At the r²SCAN level, AlAg₂ (P2₁/m) shows a 400–700 nm absorption cross section per volume of a sphere in water in the small-particle limit of 15 μm²/μm³ and a 700–1350 nm absorption cross section per volume of a sphere in water in the small-particle limit of 3.4 μm²/μm³.

According to r²SCAN, FeYSi₃ (I4mm) has a 400–700 nm absorption cross section per volume of a sphere in water in the small-particle limit of 12 μm²/μm³ and a 700–1350 nm absorption cross section per volume of a sphere in water in the small-particle limit of 3.8 μm²/μm³.

According to r²SCAN, Ir₂RhMo (Ama2) has a 400–700 nm absorption cross section per volume of a sphere in water in the small-particle limit of 5.7 μm²/μm³ and a 700–1350 nm absorption cross section per volume of a sphere in water in the small-particle limit of 3.0 μm²/μm³.

According to r²SCAN, Pt₂RhCr (P4/mmm) has a 400–700 nm absorption cross section per volume of a sphere in water in the small-particle limit of 8.8 μm²/μm³ and a 700–1350 nm absorption cross section per volume of a sphere in water in the small-particle limit of 3.6 μm²/μm³.

At the r²SCAN level, PtIrRh₂ (P4/mmm) shows a 400–700 nm absorption cross section per volume of a sphere in water in the small-particle limit of 7.1 μm²/μm³ and a 700–1350 nm absorption cross section per volume of a sphere in water in the small-particle limit of 1.4 μm²/μm³.

At the r²SCAN level, PtAsSe (P213) shows a 400–700 nm absorption cross section per volume of a sphere in water in the small-particle limit of 11 μm²/μm³ and a 700–1350 nm absorption cross section per volume of a sphere in water in the small-particle limit of 10 μm²/μm³.

At the r²SCAN level, B1 zirconium nitride shows a 400–700 nm absorption cross section per volume of a sphere in water in the small-particle limit of 70 μm²/μm³ and a 700–1350 nm absorption cross section per volume of a sphere in water in the small-particle limit of 0.52 μm²/μm³.

At the r²SCAN level, Cu₂Pt₃Pd₂ (C2/m) shows a 400–700 nm absorption cross section per volume of a sphere in water in the small-particle limit of 15 μm²/μm³ and a 700–1350 nm absorption cross section per volume of a sphere in water in the small-particle limit of 3.1 μm²/μm³.

According to r²SCAN, ZnRhBa₂ (P2₁/m) has a 400–700 nm absorption cross section per volume of a sphere in water in the small-particle limit of 19 μm²/μm³ and a 700–1350 nm absorption cross section per volume of a sphere in water in the small-particle limit of 7.6 μm²/μm³.

According to r²SCAN, MgRhAl4 (Pmma) has a 400–700 nm absorption cross section per volume of a sphere in water in the small-particle limit of 9.7 μm²/μm³ and a 700–1350 nm absorption cross section per volume of a sphere in water in the small-particle limit of 4.3 μm²/μm³.

At the r²SCAN level, Ga₂AuY₂ (C2/m) shows a 400–700 nm absorption cross section per volume of a sphere in water in the small-particle limit of 20 μm²/μm³ and a 700–1350 nm absorption cross section per volume of a sphere in water in the small-particle limit of 6.2 μm²/μm³.

At the r²SCAN level, Ag₄Sc (I4/mmm) shows a 400–700 nm absorption cross section per volume of a sphere in water in the small-particle limit of 19 μm²/μm³ and a 700–1350 nm absorption cross section per volume of a sphere in water in the small-particle limit of 6.1 μm²/μm³.

At the r²SCAN level, Pt₂La₃Ge₄ (C2/m) shows a 400–700 nm absorption cross section per volume of a sphere in water in the small-particle limit of 16 μm²/μm³ and a 700–1350 nm absorption cross section per volume of a sphere in water in the small-particle limit of 6.1 μm²/μm³.

At the r²SCAN level, Zr2Cu4GaAl (P-3m1) shows a 400–700 nm absorption cross section per volume of a sphere in water in the small-particle limit of 12 μm²/μm³ and a 700–1350 nm absorption cross section per volume of a sphere in water in the small-particle limit of 4.8 μm²/μm³.

At the r²SCAN level, ZnRhZrSc (F4̄3m) shows a 400–700 nm absorption cross section per volume of a sphere in water in the small-particle limit of 17 μm²/μm³ and a 700–1350 nm absorption cross section per volume of a sphere in water in the small-particle limit of 6.6 μm²/μm³.

At the r²SCAN level, AgBaLiAs₂ (I4̄m2) shows a 400–700 nm absorption cross section per volume of a sphere in water in the small-particle limit of 11 μm²/μm³ and a 700–1350 nm absorption cross section per volume of a sphere in water in the small-particle limit of 2.9 μm²/μm³.